Calculated properties

Ta3TiSi2 (Fmm2) / r²SCAN / magnetic moment per formula unit: 0.00 μB
BeHg3Se4 (P-43m) / r²SCAN / magnetic moment: 0.00 μB per formula unit
SnMn3 (P63/mmc) / PBEsol (remark: other calculations of this phase find no net moment) / net magnetic moment: 5.00 μB per formula unit
KHfZr2O2N2 (R3m) / r²SCAN / total magnetic moment: 0.00 μB per formula unit